{"formula": "Na2PbS2", "sg": "P-3m1", "xc": "WC", "volume of the conventional unit cell [Å³]": 122.0, "number of atoms in the cell": 5, "volume per atom [Å³]": 24.39}